{"compound": "Sr4Pt3Zn", "space_group": "Pmm2", "method": "r²SCAN", "number of 5d electrons per platinum atom in filled states": 9.5, "normalized first moment of the occupied Pt 5d projected density of states about EF [eV]": -2.66, "number of 3d electrons per zinc atom in filled states": 10, "normalized first moment of the occupied Zn 3d projected density of states about EF [eV]": -7.51}
{"compound": "LaRhAl₄Ge₂", "space_group": "P4/mmm, tetragonal", "method": "r²SCAN", "number of 3p electrons per aluminum atom in filled states": 2.0, "normalized first moment of the occupied Al 3p projected density of states about EF [eV]": -4.06, "number of 4s electrons per germanium atom in filled states": 1.2, "normalized first moment of the occupied Ge 4s projected density of states about EF [eV]": -9.43, "number of 4p electrons per germanium atom in filled states": 2.9, "normalized first moment of the occupied Ge 4p projected density of states about EF [eV]": -3.86}
{"compound": "Y₂FeSi₂", "space_group": "Immm, orthorhombic", "method": "r²SCAN", "number of 4d electrons per yttrium atom in filled states": 2.2, "normalized first moment of the occupied Y 4d projected density of states about EF [eV]": -2.07, "number of 3d electrons per iron atom in filled states": 6.7, "normalized first moment of the occupied Fe 3d projected density of states about EF [eV]": -2.59, "number of 3p electrons per silicon atom in filled states": 3.1, "normalized first moment of the occupied Si 3p projected density of states about EF [eV]": -2.88}
{"compound": "SrNiPdAs₂", "space_group": "P4/nmm, tetragonal", "method": "r²SCAN", "number of 3d electrons per nickel atom in filled states": 9.0, "normalized first moment of the occupied Ni 3d projected density of states about EF [eV]": -1.75, "number of 4d electrons per palladium atom in filled states": 9.3, "normalized first moment of the occupied Pd 4d projected density of states about EF [eV]": -3.57, "number of 4s electrons per arsenic atom in filled states": 1.7, "normalized first moment of the occupied As 4s projected density of states about EF [eV]": -11.43}
{"compound": "ordered Na₀.₆₂₅Li₀.₃₇₅Br", "space_group": "R3̄m, rhombohedral", "method": "r²SCAN", "number of 4p electrons per bromine atom in filled states": 5.7, "occupied Br 4p band centre relative to the VBM [eV]": -0.99}
{"compound": "La2CuAu3", "space_group": "Pmm2", "method": "r²SCAN", "number of 5d electrons per lanthanum atom in filled states": 2.2, "normalized first moment of the occupied La 5d projected density of states about EF [eV]": -2.65, "number of 4f electrons per lanthanum atom in filled states": 0.2, "normalized first moment of the occupied La 4f projected density of states about EF [eV]": -2.28, "number of 3d electrons per copper atom in filled states": 9.7, "normalized first moment of the occupied Cu 3d projected density of states about EF [eV]": -2.73}
{"compound": "Ba₂InO₃Br", "space_group": "P4/nmm, tetragonal", "method": "r²SCAN", "number of 5p electrons per barium atom in filled states": 5.9, "occupied Ba 5p band centre relative to the VBM [eV]": -10.92, "number of 5s electrons per indium atom in filled states": 0.6, "occupied In 5s band centre relative to the VBM [eV]": -4.83, "number of 5p electrons per indium atom in filled states": 0.8, "occupied In 5p band centre relative to the VBM [eV]": -2.70}
{"compound": "CsCuHfTe₂Se", "space_group": "P2₁/m, monoclinic", "method": "r2SCAN+rVV10", "number of 5p electrons per cesium atom in filled states": 6.0, "occupied Cs 5p band centre relative to the VBM [eV]": -9.64, "number of 3d electrons per copper atom in filled states": 9.8, "occupied Cu 3d band centre relative to the VBM [eV]": -2.77, "number of 5d electrons per hafnium atom in filled states": 2.8, "number of 5s electrons per tellurium atom in filled states": 1.8}
{"compound": "Ca8P5Se", "space_group": "I-4", "method": "r²SCAN", "number of 3p electrons per phosphorus atom in filled states": 4.9, "normalized first moment of the occupied P 3p projected density of states about EF [eV]": -1.08, "number of 4p electrons per selenium atom in filled states": 5.4, "normalized first moment of the occupied Se 4p projected density of states about EF [eV]": -2.73}
{"compound": "NiPtCu", "space_group": "I4mm, tetragonal", "method": "r²SCAN", "number of 3d electrons per nickel atom in filled states": 8.8, "normalized first moment of the occupied Ni 3d projected density of states about EF [eV]": -1.89, "number of 5d electrons per platinum atom in filled states": 9.1, "normalized first moment of the occupied Pt 5d projected density of states about EF [eV]": -3.60, "number of 3d electrons per copper atom in filled states": 9.7, "normalized first moment of the occupied Cu 3d projected density of states about EF [eV]": -2.71}
{"compound": "Zr₅AuSb₃", "space_group": "P6₃/mcm, hexagonal", "method": "r²SCAN", "number of 4d electrons per zirconium atom in filled states": 3.3, "normalized first moment of the occupied Zr 4d projected density of states about EF [eV]": -2.11, "number of 5d electrons per gold atom in filled states": 9.5, "normalized first moment of the occupied Au 5d projected density of states about EF [eV]": -5.40, "number of 5s electrons per antimony atom in filled states": 1.5, "normalized first moment of the occupied Sb 5s projected density of states about EF [eV]": -10.33}
{"compound": "GdV₂O₄", "space_group": "C2, monoclinic", "method": "r2SCAN+U", "number of 2p electrons per oxygen atom in filled states": 5.0, "occupied O 2p band centre relative to the VBM [eV]": -4.57}